| formula | symmetry | theory | remark | result |
|---|---|---|---|---|
| MgLaLuO4 | Aem2 | r2SCAN | - | volume of the conventional unit cell (Z = 4) 358.9 Å³; volume per atom 12.82 Å³ |
| Fe2Ga2S5 | P63/mmc | rVV10 | not the ground state | volume of the conventional unit cell (18 atoms) 343.5 Å³ |
| BaRhPb | Pnma | r²SCAN+rVV10 | - | volume of the conventional unit cell (12 atoms) 314.6 Å³ |
| K3VMo3O13·2H2O | C2/m | r2SCAN | - | volume of the conventional unit cell 1364 Å³; number of formula units Z 4 |
| BeCu2GeS4 | I-4 | PBEsol | - | volume of the conventional unit cell (Z = 2) 268.3 Å³ |
| La2CoPtC | P4/mmm | optB88-vdW | - | volume of the conventional unit cell (5 atoms) 101.6 Å³ |
| KTaN2 | Pna21 | r2SCAN | - | volume of the conventional unit cell 296.2 Å³; number of formula units Z 4 |
| TaSeS | P3m1 | r²SCAN+rVV10 | - | volume of the conventional unit cell (Z = 1) 62.22 Å³ |
| PbSnSbH | Amm2 | LDA | - | volume of the conventional unit cell (Z = 2) 178.9 Å³; volume per atom 22.36 Å³ |
| SrAgP | P63/mmc | r2SCAN | - | volume of the conventional unit cell 140.0 Å³; number of atoms in the cell 6 |
| ZrTaGa | P4/nmm | r2SCAN | - | volume of the conventional unit cell (6 atoms) 113.8 Å³; volume per atom 18.97 Å³ |
| Sr2AgGa | P4/mmm | PBEsol | - | volume of the conventional unit cell 112.8 Å³; number of atoms in the cell 4; volume per atom 28.20 Å³ |
| MgMnO2(OH)2 | C2/m | PBE | - | volume of the conventional unit cell (Z = 2) 143.5 Å³ |
| Li2PbNpBr8 | P-1 | r²SCAN+U | - | volume of the conventional unit cell 399.2 Å³; number of formula units Z 1 |
| BeHg4STe4 | Imm2 | PBEsol | - | volume of the conventional unit cell 593.8 Å³; number of formula units Z 2 |
| LuCoIr2B2 | Cmmm | r2SCAN | - | volume of the conventional unit cell (Z = 2) 146.0 Å³ |
| CdSr2O3 | Immm | MACE-MPA-0 (machine-learned potential) | - | volume of the conventional unit cell 193.2 Å³; number of formula units Z 2 |
| ZrCoAs | P42/mmc | RPBE | - | volume of the conventional unit cell (6 atoms) 106.7 Å³; volume per atom 17.79 Å³ |
| GeSc2Te4 | I-4m2 | r2SCAN | - | volume of the conventional unit cell (14 atoms) 408.4 Å³ |
| TiNbPtAl3 | Amm2 | HSEsol | - | volume of the conventional unit cell (Z = 2) 183.0 Å³ |
| SnSi3 | P-3m1 | GFN1-xTB (tight binding) | - | volume of the conventional unit cell 193.0 Å³; number of formula units Z 2; volume per atom 24.12 Å³ |
| Nb10Ge6B | P-31m | r2SCAN | - | volume of the conventional unit cell (17 atoms) 273.0 Å³ |
| In4B | P2/m | r2SCAN | - | volume of the conventional unit cell (60 atoms) 1379 Å³ |
| CaNi3As2 | C2/m | r2SCAN | - | volume of the conventional unit cell (Z = 4) 369.1 Å³ |
| La3PtGe2 | Pnma | r2SCAN | - | volume of the conventional unit cell (24 atoms) 653.5 Å³ |
| HfGeO4 | P-421m | BLYP | - | volume of the conventional unit cell (12 atoms) 138.9 Å³; volume per atom 11.57 Å³ |
| Mn7GaN2 | Fm-3m | r2SCAN | - | volume of the conventional unit cell (40 atoms) 493.2 Å³ |
| Sc7InN8 | P2/m | PET-OMat-S (machine-learned potential) | - | volume of the conventional unit cell 187.4 Å³; number of atoms in the cell 16 |
| RhSi | P21/c | r2SCAN | - | volume of the conventional unit cell (Z = 4) 105.5 Å³ |
| IrRu3 | Imm2 | HSEsol+SOC | - | volume of the conventional unit cell (Z = 2) 105.2 Å³ |
| Ca10V6O25 | P-6 | r2SCAN | - | volume of the conventional unit cell 587.5 Å³; number of atoms in the cell 41 |
| Sc3Ta3Cd2 | P-4m2 | PET-OMat-S (machine-learned potential) | - | volume of the conventional unit cell 161.9 Å³; number of formula units Z 1 |